Simulation summary

MACE-MPA-0 (machine-learned potential) gives L12 Fe3Pt in Pm-3m a volume of the conventional unit cell (Z = 1) of 52.34 Å³. PBE predicts that Nb3Se8Ti in C2/m has a volume of the conventional unit cell of 538.7 Å³ and a number of atoms in the cell of 24.